BeBr2ClRb [Cmc2_1] was studied in r²SCAN-L, where its unit cell volume equals 579.4 Å³ and its number of formula units Z equals 4.
Within DFT (r2SCAN), Br2Cl4TeTl2 [I4/m] is found to have a unit cell volume (Z = 2) of 552.8 Å³ and a volume per atom of 30.71 Å³.
Within DFT (r2SCAN), Zn2Hg2SSe3 [P3m1] is found to have a unit cell volume of 201.5 Å³ and a number of formula units Z of 1.
HgNiRhSc [F-43m] was studied in DFT (r2SCAN), where its unit cell volume equals 252.6 Å³ and its number of formula units Z equals 4.
Ir2Si2Zr [P4/nmm] was studied in DFT (r2SCAN), where its unit cell volume (10 atoms) equals 157.2 Å³.
Within DFT (PBEsol), As3In4P [P-43m] is found to have a unit cell volume of 220.3 Å³ and a number of formula units Z of 1.
GaGePSr2 [Cmc2_1] was studied in hybrid DFT (HSE06), where its unit cell volume equals 538.0 Å³ and its number of atoms in the cell equals 20.
Within MACE-MPA-0 (machine-learned potential), LiNaO6Ta2 [R3] is found to have a unit cell volume (hexagonal axes) of 351.5 Å³ and a number of formula units Z of 3.
AgAlMg2S4 [I-42m] was studied in DFT (r2SCAN), where its unit cell volume equals 350.1 Å³, its number of formula units Z equals 2 and its volume per atom equals 21.88 Å³.
Within PET-OMAD-S (machine-learned potential), AsIn6P4Sb [C222] is found to have a unit cell volume (24 atoms) of 654.0 Å³ and a volume per atom of 27.25 Å³.
Within DFT (r2SCAN), BeCsI5Mg [P1] is found to have a unit cell volume of 342.7 Å³, a number of formula units Z of 1 and a volume per atom of 42.84 Å³.
CN2NbTa2 [Amm2] was studied in DFT (PBE), where its unit cell volume equals 141.2 Å³, its number of atoms in the cell equals 12 and its volume per atom equals 11.77 Å³.